Computed values

[DFT-r2SCAN] Zr3V3C in Fd-3m: total magnetic moment = 0.00 μB per formula unit
[r2SCAN+rVV10] PNTe in Cmce: magnetic moment per formula unit = 0.00 μB
[DFT-r2SCAN] MnFeAl in P4/mmm: magnetic moment = 5.70 μB/formula unit
[DFT-r2SCAN] Sr4Zn4Sn19 in I-43m: total magnetic moment = 0.00 μB/formula unit
[DFT-r2SCAN] LaFe2GeC in Cmcm: total magnetic moment = 0.00 μB per formula unit
[r2SCAN+rVV10] AgMo6Te6 in C2/m: net magnetic moment = 0.00 μB/formula unit
[DFT-PBEsol] CrPd3Pt in Cm (remark: another spin order may be lower): magnetic moment = 2.75 μB/formula unit
[HISS] MnPt2Zn8 in Immm (remark: not the ground state): net magnetic moment = 3.95 μB/formula unit
[DFT-PBE] Fe2Al3Si in Fd-3m: magnetic moment = 0.00 μB per formula unit
[DFT-r2SCAN] CaNiSn in P4/nmm: magnetic moment = 0.00 μB/formula unit
[r2SCAN+rVV10] TaCr2S6 in C2/m (remark: other calculations of this phase find no net moment): total spin moment = 5.13 μB per formula unit
[vdW-DF-cx] β-Ti3Au: total spin moment = 0.00 μB per formula unit